Formula; Symmetry; System; Method; Remark; Result; experiment
Ni3ZrO5 (nickel zirconium oxide); Pc, no. 7; -; PET-OMat, harmonic, on a structure that the potential relaxed and DFT didn't; -; "ratio of the lowest phonon gap's upper edge to its lower (1 if there is no gap) by a learned potential 1.05; zero-point energy by a learned potential 59.0 meV per atom; vibrational entropy at 298 K by a learned potential 180.0 J/(mol K)"; -
RuInS4 (ruthenium indium sulfide); P21/c, no. 14; -; PBEsol+DMFT; -; electronic heat capacity coefficient γ 11.748 mJ/(mol K²); -
Zr4CAs2N; P-3m1, no. 164; -; r2SCAN; -; "energy above hull 92 meV/atom; cohesive energy 6.45 eV/atom; states at Fermi level 0.37 per eV per atom; unenhanced Sommerfeld coefficient 6.96 mJ/(mol K²); density 6.94 g/cm³"; -
Ti2CSi; P63/mmc, no. 194; +1.5% biaxial strain in the (0001) plane; PBEsol+DMFT; -; electronic heat capacity coefficient γ 5.324 mJ/(mol K²); -
NbMo2 intermetallic; P-3m1, no. 164; (10-10) facet, 3.9 Å film; PBEsol+DMFT; -; electronic heat capacity coefficient γ 7.377 mJ/(mol K²); -
Sc2RuNi intermetallic; P4/mmm, no. 123; -; r2SCAN; -; entropy at 298.15 K 121.68 J/(mol K); -
Sr2InHfO6 (strontium indium hafnium oxide); P21/c, no. 14; -; r2SCAN; -; "vibrational entropy (50 K) 23 J/(mol K); vibrational entropy (100 K) 79 J/(mol K); vibrational entropy (200 K) 183 J/(mol K); vibrational entropy (298 K) 262 J/(mol K); vibrational entropy (600 K) 421 J/(mol K); vibrational entropy (1000 K) 545 J/(mol K)"; -
WGa4; Im-3m; -; r2SCAN; -; "energy above hull 0.0 meV/atom; cohesive energy 3.96 eV/atom; states at Fermi level 0.04 per eV per atom; unenhanced Sommerfeld coefficient 0.55 mJ/(mol K²); density 7.70 g/cm³; formation energy with spin-orbit coupling -0.078 eV/atom"; -
delafossite RhCuO2; R-3m, no. 166; -; r2SCAN; -; "vibrational entropy (50 K) 6.8 J/(mol K); vibrational entropy (100 K) 22.4 J/(mol K); vibrational entropy (200 K) 52.4 J/(mol K); vibrational entropy (298 K) 79.2 J/(mol K); vibrational entropy (600 K) 138.0 J/(mol K); vibrational entropy (1000 K) 186.4 J/(mol K)"; -
CoSnGe; P4/nmm; -; PET-MAD, harmonic, at constant volume, on a structure that the potential relaxed and DFT didn't; -; harmonic heat capacity at 298 K by a learned potential 71.1 J/(mol K); -
MnSrGeO5; Cmce, no. 64; -; PET-OMat, harmonic, at constant volume, on a structure that the potential relaxed and DFT didn't; -; harmonic heat capacity at 298 K by a learned potential 152.0 J/(mol K); -
1T-PdSe2; -; -; PBEsol+DMFT; -; electronic heat capacity coefficient γ 3.051 mJ/(mol K²); -
tetragonal ZrO2; -; -; r2SCAN, quasi-harmonic to first order, at constant pressure, with the electrons' part, if any; -; heat capacity at constant pressure at 300 K by r2SCAN 57.9 J/(mol K); heat capacity 51.6 J/(mol K) (tetragonal, ceramic, 298 K)
Ta6PdPt intermetallic; Pm-3, no. 200; +0.8% uniaxial strain along [111]; PBEsol+DMFT; -; electronic heat capacity coefficient γ 16.576 mJ/(mol K²); -
LiCuCo3O8; C2/m; -; r2SCAN+U; -; "states at Fermi level 0.07 per eV per atom; unenhanced Sommerfeld coefficient 2.2 mJ/(mol K²); density 4.71 g/cm³"; -
Co2Cu3Al3 intermetallic; Pmmm, no. 47; -; PBEsol+DMFT; -; electronic heat capacity coefficient γ 17.984 mJ/(mol K²); -
AgNi2Sn4 intermetallic; R-3m, no. 166; -; PBEsol+DMFT; -; electronic heat capacity coefficient γ 6.888 mJ/(mol K²); -
SrPtAs (strontium platinum arsenide); P213, no. 198; -; r2SCAN+rVV10, harmonic; -; "highest phonon by r2SCAN with dispersion forces 254 cm⁻¹; vibrational entropy at 298 K by r2SCAN with dispersion forces 123.3 J/(mol K); frequency of the most imaginary phonon by r2SCAN with dispersion forces (negative, or 0 if there is none) 0 cm⁻¹; root-mean-square displacement of Pt along one axis at 0 K by r2SCAN with dispersion forces 0.03521 Å; mean force constant of Pt by r2SCAN 143 N/m; root-mean-square displacement of Pt along one axis at 298 K by r2SCAN 0.100 Å"; -
LuCuO3 (lutetium copper oxide); Pnma, no. 62; -; r2SCAN; -; "vibrational entropy (50 K) 7.0 J/(mol K); vibrational entropy (100 K) 25.5 J/(mol K); vibrational entropy (200 K) 65.5 J/(mol K); vibrational entropy (298 K) 100.5 J/(mol K); vibrational entropy (600 K) 176.0 J/(mol K); vibrational entropy (1000 K) 237.0 J/(mol K)"; -
FeCo8 intermetallic; I4/mmm, no. 139; -1% uniaxial strain along [100]; PBEsol+DMFT; -; electronic heat capacity coefficient γ 101.79 mJ/(mol K²); -
CoGaAlO4 (cobalt gallium aluminum oxide); P41, no. 76; -; r2SCAN+U; -; "isochoric heat capacity (50 K) 8.4 J/(mol K); isochoric heat capacity (100 K) 37.1 J/(mol K); isochoric heat capacity (200 K) 91.7 J/(mol K); isochoric heat capacity (298 K) 124.6 J/(mol K); isochoric heat capacity (600 K) 158.9 J/(mol K); isochoric heat capacity (1000 K) 168.7 J/(mol K)"; -
Mg3Ni2Ge (magnesium nickel germanide); Fd-3m, no. 227; -; r2SCAN; -; "energy above hull 0.0 meV/atom; cohesive energy 3.35 eV/atom; states at Fermi level 0.49 per eV per atom; unenhanced Sommerfeld coefficient 6.96 mJ/(mol K²); density 4.74 g/cm³"; -
Mg2Ir2Ge (magnesium iridium germanide); P4/mbm, no. 127; -; r2SCAN; -; "energy above hull 42 meV/atom; cohesive energy 4.75 eV/atom; states at Fermi level 0.53 per eV per atom; unenhanced Sommerfeld coefficient 6.30 mJ/(mol K²); density 9.97 g/cm³; formation energy with spin-orbit coupling -0.410 eV/atom"; -
AgZn2GaSe4 (silver zinc gallium selenide); I-42m, no. 121; -; a learned potential, quasi-harmonic to first order, at constant pressure, without any electrons' part, on a structure that the potential relaxed and DFT didn't; -; heat capacity at constant pressure at 300 K by a learned potential 190.4 J/(mol K); -
CrW3S8 (chromium tungsten sulfide); P-6m2, no. 187; -; r2SCAN+rVV10; -; "vibrational entropy (50 K) 18 J/(mol K); vibrational entropy (100 K) 64 J/(mol K); vibrational entropy (200 K) 174 J/(mol K); vibrational entropy (298 K) 268 J/(mol K); vibrational entropy (600 K) 458 J/(mol K); vibrational entropy (1000 K) 607 J/(mol K)"; -
TiTaNbIr intermetallic; F-43m, no. 216; -1% biaxial strain in the (001) plane; PBEsol+DMFT; -; electronic heat capacity coefficient γ 7.972 mJ/(mol K²); -
VCuSn2 intermetallic; P4/mmm, no. 123; -; PBEsol+DMFT; not the ground state; electronic heat capacity coefficient γ 18.560 mJ/(mol K²); -
Mg2NiPt intermetallic; Fm-3m, no. 225; -; r2SCAN; -; "energy above hull 46 meV/atom; cohesive energy 3.97 eV/atom; states at Fermi level 0.34 per eV per atom; unenhanced Sommerfeld coefficient 3.24 mJ/(mol K²); density 8.55 g/cm³; formation energy with spin-orbit coupling -0.510 eV/atom"; -
Na2Se2; P63/mmc; -; r2SCAN+rVV10; -; "isochoric heat capacity (50 K) 40.0 J/(mol K); isochoric heat capacity (100 K) 72.8 J/(mol K); isochoric heat capacity (200 K) 91.2 J/(mol K); isochoric heat capacity (298 K) 95.6 J/(mol K); isochoric heat capacity (600 K) 98.8 J/(mol K); isochoric heat capacity (1000 K) 99.6 J/(mol K)"; -
RhCo2Ni intermetallic; P4mm, no. 99; (110) facet, 3.6 Å film; PBEsol+DMFT; -; electronic heat capacity coefficient γ 149.44 mJ/(mol K²); -
Sr2Pd5Si3 (strontium palladium silicide); Ibam, no. 72; -; r2SCAN; -; "energy above hull 41 meV/atom; cohesive energy 4.55 eV/atom; states at Fermi level 0.41 per eV per atom; unenhanced Sommerfeld coefficient 9.8 mJ/(mol K²); density 6.91 g/cm³"; -
Mn3C2 (manganese carbide); R-3c, no. 167; -; r2SCAN; -; "energy above hull 61 meV/atom; cohesive energy 4.99 eV/atom; states at Fermi level 0.24 per eV per atom; unenhanced Sommerfeld coefficient 2.85 mJ/(mol K²); density 6.57 g/cm³"; -